Simulation summary

KPd2F5 (Pnma) | DFT (r2SCAN) | bulk over shear modulus 2.44 | longitudinal sound speed 3.39 km/s | transverse sound speed 1.75 km/s | mean sound speed 1.96 km/s | Debye temperature 235 K | minimum lattice thermal conductivity 0.62 W/(m K)
WMo2O6 (P4_2/mnm) | DFT (r2SCAN) | volume 11.1 Å³/atom
AcCoRhO6 (P312) | r2SCAN+U shifted to the HSE06 gap | theoretical onset above band gap 0.35 eV | onset of direct absorption at 10 per μm 1.27 eV | direct absorption at 589 nm 26 per μm | efficiency of an ideal solar cell 0.5 μm thick by direct absorption 19.1 %
MnCo3Ga2 (P-3m1), at a pressure of 1.5 GPa | optB88-vdW | theoretical band gap 0.00 eV
Cu2MgGeS2Te2 (C2) | SevenNet-l3i5 (machine-learned potential) | volume 24.1 Å³/atom
In2AsP (P-4m2), interstitial As | r2SCAN+rVV10 with HSE06 band edges | transition level above valence band (+1/0) 0.73 eV | transition level below conduction band (+1/0) 0.15 eV
Li2SnN2 (P-3m1) | ensemble Monte Carlo (on r2SCAN's valleys corrected by HSE06) | fall of the electrons' velocity between the field of its maximum and twice that field 30 % | maximum drift velocity of electrons 2.45 10⁷ cm/s | field at which electrons reach 90% of their maximum velocity 190 kV/cm | electron mobility along the field by Monte Carlo 600 cm²/(V s) | field at the electrons' peak velocity 280 kV/cm | mean energy of electrons at 100 kV/cm 0.074 eV
Rb2(O2)(OH) (Fmmm) | DFT (r2SCAN) | net magnetic moment 0.00 μB/atom
AlPSb (Sb content 12.5%)/SiGe (Ge content 93.75%) heterojunction on Ge(110) | HSE06+SOC | hole barrier from the first layer into the second -1.163 eV | theoretical first layer's gap 1.684 eV | theoretical second layer's gap 0.740 eV
CuAu-I In0.5Al0.5As | r2SCAN+rVV10 | field gradient Vzz (In) -2.79 ×10²¹ V/m² | field gradient's asymmetry (In) 0.00 | quadrupole coupling size (In) 52.0 MHz | highest NQR line (In) 8.67 MHz | field gradient Vzz (Al) 0.66 ×10²¹ V/m² | field gradient's asymmetry (Al) 0.00
PuSn3 (Pm-3m) | DFT (r2SCAN) | theoretical band gap 0.00 eV
Ba2Ag(BO3)2 (C2/m), at 300 kelvin | DFT (r2SCAN) | frequency below which heat is carried in 100 nm grains (50%) 60 cm-1 | frequency below which heat is carried in 100 nm grains (90%) 266 cm-1
ZnSnWO6 (P-31c) | DFT (r2SCAN) | bulk modulus 201 GPa
Ac4AsPH4Br2 (C2/m) | DFT (PBEsol) | volume 21.7 Å³/atom
ordered CuBSe1.5S0.5 (C2) | hybrid DFT (HSE06) | theoretical least direct gap 2.36 eV | density 5.34 g/cm³ | energy above competing phases 6 meV/atom
Ca2Ir2In(100) slab (P4/mbm), 10.3 Å thick layer | HSE12s (remark: doubtful: it includes the strain energy of another functional's geometry) | surface energy 1.12 J/m2
Pd6Sn2Ge (P-6) | DFT (r2SCAN) | volume 16.4 Å³/atom
Sc6AsN5 (P31m) | DFT (LDA) (remark: doubtful: it relaxed to a cell whose proportions differ from the given one's by over 8%) | formation energy -2.03 eV/atom
cinnabar (HgS), substitutional P impurity at the S site (P_S), site fraction 1/12 | DFT (LDA) (remark: doubtful: the moment doesn't fit the electron count, so bands are partly filled on this k-mesh) | theoretical widest gap near the Fermi level 0.791 eV | theoretical gap between filled and empty levels 0.000 eV; vs experiment: undoped HgS (α (cinnabar), P3121): band gap = 2.03 eV (298 K, direct)
P-31m Ta2N(11-2-1) on P-3m1 AgScSe2(10-12) | r2SCAN+rVV10 (remark: this method failed a lab check: work of separation) | work of separation 1.90 J/m²
Ti2MnPd9 (P4/mmm) | r2SCAN+SOC | spin magnetisation 0.29 T
ordered Sc2In0.5Al0.5 (P-6m2) | MACE-MPA-0 (machine-learned potential) | lowest optical phonon at the zone centre (negative if imaginary) 82.28 cm⁻¹
half-Heusler ScAuSn, native Sn interstitial (Sn_i), growth conditions giving the lowest defect formation energy | r2SCAN with HSE06 band edges (remark: further charges may be stable) | formation energy with Fermi level at valence band top (charge +2) 3.24 eV | formation energy with Fermi level at valence band top (charge +1) 3.37 eV
orthorhombic SiP (Cmc2_1), at 600 kelvin | r2SCAN+rVV10 | lattice thermal conductivity 18 W/(m K) | isotopically pure lattice thermal conductivity 18 W/(m K) | lattice thermal conductivity in 100 nm grains 9.1 W/(m K) | lattice thermal diffusivity 9.6 mm²/s | isochoric heat capacity 1.88 MJ/(m³ K) | heat capacity weighted anharmonic linewidth percent of frequency 0.96
CaMgPt (P-62m) | DFT (r2SCAN) | plasma frequency 4.24 eV | rms Fermi velocity 6.75 ×10⁵ m/s | resistivity times mean free path 19.5 ×10⁻¹⁶ Ω m² | lowest plasma frequency 3.96 eV | highest plasma frequency 4.37 eV | resistivity times mean free path along best axis 18.5 ×10⁻¹⁶ Ω m²
1L-HfSeS/1L-PdSe2 | r2SCAN+rVV10 with HSE06 band edges | electron barrier from the lower sheet into the upper -0.974 eV
Cu2P2O7 (P2_1/c) | CAM-B3LYP | largest spin moment on one atom 0.801 μB
RbAg2Zn2Br7 (R32) | r2SCAN+rVV10 | mean electron effective mass 0.39 m_e
BaCuP (Cmcm) | r2SCAN+rVV10 | absorption of a small sphere in water (400 to 700 nm) 12 μm²/μm³ | absorption of a small sphere in water (700 to 1350 nm) 3.5 μm²/μm³
CaAg2Ga (R-3m) | DFT (r2SCAN) | electrons per atom (filled shells, Ag 4d) 9.8 | band centre from the Fermi level (filled shells, Ag 4d) -5.28 eV | electrons per atom (filled shells, Ga 4s) 1.5 | band centre from the Fermi level (filled shells, Ga 4s) -6.46 eV | electrons per atom (filled shells, Ga 4p) 3.1 | band centre from the Fermi level (filled shells, Ga 4p) -2.35 eV
Pd3Si (Pm-3m) | MACE-MPA-0 (machine-learned potential) | lowest optical phonon at the zone centre (negative if imaginary) -60.23 cm⁻¹
V3Mo8 (C2/m), substitutional Nb impurity at the vanadium site (Nb_V) (site 2 of 2), site fraction 1/9 | r2SCAN+rVV10 | substitution energy 0.19 eV